First-principles data

TmNiSb [F-43m], electrons; r²SCAN + SOC (remark: The undoped crystal's own electrons and holes change the coefficient by 10 μV/K or more up to 10¹⁹ per cm³ at 600 K and up to 10²⁰ at 900 K, and the second set's often at heavier doping and lower temperature too. Those values, of which some even have their sign reversed, hang on the gap, and on giving electrons and holes the same relaxation time. In the DFT code and without spin-orbit coupling, HSE06 gives these bands a gap of 0.41 eV); maximum PF/τ at room temperature: 23 ×10¹⁰ W/(m K² s); maximum PF/τ at 600 K: 57 ×10¹⁰ W/(m K² s); maximum PF/τ at 900 K: 97 ×10¹⁰ W/(m K² s)
kesterite copper zinc silicon selenide, positive charge carriers (holes); r²SCAN + SOC (remark: The undoped crystal's own electrons and holes change the coefficient by 10 μV/K or more up to 10¹⁸ per cm³ at 900 K, and the second set's often at heavier doping and lower temperature too. Those values hang on the gap, and on giving electrons and holes the same relaxation time. r2SCAN usually makes a gap too narrow. HSE06 gives these bands a gap of 1.87 eV); peak τ-scaled power factor σS²/τ at room temperature under the constraint abs(S) ≥ 100 μV K⁻¹: 15 ×10¹⁰ W/(m K² s)
Sr$_2$CdAs$_2$ [Cmc2$_1$, No. 36], positive charge carriers (holes); HSE06 + SOC; maximum PF/τ at room temperature: 4.7 ×10¹⁰ W/(m K² s); maximum PF/τ at 600 K: 15 ×10¹⁰ W/(m K² s); maximum PF/τ at 900 K: 27 ×10¹⁰ W/(m K² s)
brannerite-type magnesium metavanadate, positive charge carriers (holes); r²SCAN + SOC; maximum PF/τ at room temperature: 25 ×10¹⁰ W/(m K² s); maximum PF/τ at 600 K: 44 ×10¹⁰ W/(m K² s); maximum PF/τ at 900 K: 50 ×10¹⁰ W/(m K² s)
NaBaScSi$_2$O$_7$ [P2$_1$/m, No. 11], positive charge carriers (holes); HSE06 + SOC; maximum PF/τ at room temperature: 12 ×10¹⁰ W/(m K² s); maximum PF/τ at 600 K: 20 ×10¹⁰ W/(m K² s); maximum PF/τ at 900 K: 23 ×10¹⁰ W/(m K² s)
fibrous red P [P-1], holes; r²SCAN + SOC; maximum PF/τ at room temperature: 9.5 ×10¹⁰ W/(m K² s); maximum PF/τ at 600 K: 17 ×10¹⁰ W/(m K² s); maximum PF/τ at 900 K: 21 ×10¹⁰ W/(m K² s)
TlNbOBr4 [C2], electrons; r²SCAN + SOC (remark: The undoped crystal's own electrons and holes change the coefficient by 10 μV/K or more up to 10¹⁸ per cm³ at 900 K, and the second set's often at heavier doping and lower temperature too. Those values hang on the gap, and on giving electrons and holes the same relaxation time. r2SCAN usually makes a gap too narrow. HSE06 gives these bands a gap of 1.71 eV); maximum PF/τ at room temperature: 9.9 ×10¹⁰ W/(m K² s); maximum PF/τ at 600 K: 16 ×10¹⁰ W/(m K² s); maximum PF/τ at 900 K: 20 ×10¹⁰ W/(m K² s)
strontium hafnate [Imma, No. 74], free carriers (electrons); HSE06 + SOC; maximum PF/τ at room temperature: 5.1 ×10¹⁰ W/(m K² s); maximum PF/τ at 600 K: 22 ×10¹⁰ W/(m K² s); maximum PF/τ at 900 K: 47 ×10¹⁰ W/(m K² s)